In experiments on MnS2 (Pa-3), the density is 3.46 g/cm³ (hauerite, specific gravity). With DFT (r2SCAN), we obtain for hauerite (MnS2) in Pa-3 a density of 3.56 g/cm^3, a decomposition energy (negative if stable) of 64 meV per atom and a cohesive energy per atom of 3.76 eV/atom.
Calculations on hexagonal Zr2CoAl3 in P63/mmc, hexagonal with DFT (r2SCAN) yield a density of 5.37 g/cm^3, a decomposition energy (negative if stable) of 3 meV per atom, a cohesive energy per atom of 5.04 eV/atom and a Fermi-level density of states of 0.41 per eV per atom.